DFT results

Compound & Space group & System & Method & Remark & Result \\
\hline
C9H5CrNO4 & P21/c & N vacancy & r2SCAN+rVV10 with HSE06 band edges & - & unpaired electrons (charge 0) 1; unpaired electrons (charge -1) 0.00 \\
wolframite InTaO$_4$ & P2/c, #13 & interstitial H atom & r2SCAN with HSE06 band edges & - & unpaired electrons (charge +1) 0.00; unpaired electrons (charge 0) 1; unpaired electrons (charge -1) 0.00 \\
sulvanite-type Cu3VTe4 & P-43m & Si on V's site & r2SCAN+rVV10 with HSE06 band edges & - & unpaired electrons (charge 0) 1; unpaired electrons (charge -1) 0.00 \\
K2Zn(H2P2O7)2·2H2O & P-1 & N on O's site, site 2i at 0.24 0.49 0.83 & r2SCAN with HSE06 band edges & - & unpaired electrons (charge +2) 1; unpaired electrons (charge +1) 0.00; unpaired electrons (charge 0) 1; unpaired electrons (charge -1) 0.00 \\
brannerite CdV$_2$O$_6$ & - & missing O atom, lattice site 4i, frac. coords [0.33, 0, 0.87] & r2SCAN with HSE06 band edges & further charges may be stable & unpaired electrons (charge +2) 0.00; unpaired electrons (charge +1) 1 \\
SrTiN2 & P4/nmm & C on N's site, site 2a at 0.75 0.25 0 & r2SCAN with HSE06 band edges & - & unpaired electrons (charge +3) 0.00; unpaired electrons (charge 0) 1; unpaired electrons (charge -1) 0.00 \\
Mg$_2$ZnSe$_2$S & Cmc2$_1$, #36 & substitutional F on the Se site & r2SCAN with HSE06 band edges & - & unpaired electrons (charge +1) 0.00; unpaired electrons (charge 0) 1; unpaired electrons (charge -1) 0.00 \\
CuAu-ordered In$_{0.5}$Al$_{0.5}$As & - & substitutional Fe on the In site & r2SCAN+rVV10 with HSE06 band edges & - & unpaired electrons (charge 0) 5; unpaired electrons (charge -1) 4 \\
ordered Mg$_{0.5}$Hg$_{0.25}$Cd$_{0.25}$S & I$\bar{4}$2m, #121 & substitutional Fe on the Mg site & r2SCAN with HSE06 band edges & further charges may be stable & unpaired electrons (charge +1) 5; unpaired electrons (charge 0) 4 \\
P$_2$Te$_2$O$_9$ & Cc, #9 & substitutional Sn on the Te site, on the 4a site, fractional coordinates 0.03, 0.47, 0.06 & r2SCAN with HSE06 band edges & further charges may be stable & unpaired electrons (charge 0) 0.00; unpaired electrons (charge -1) 1; unpaired electrons (charge -2) 0.00 \\
Y4Al2O9 & P21/c & Zr on Y's site, site 4e at 0.02 0.1 0.31 & r2SCAN with HSE06 band edges & further charges may be stable & unpaired electrons (charge +1) 0.00; unpaired electrons (charge 0) 1 \\
CaIn2S4 & Cccm & Sn on In's site & r2SCAN with HSE06 band edges & - & unpaired electrons (charge +1) 0.00; unpaired electrons (charge 0) 1; unpaired electrons (charge -1) 0.00 \\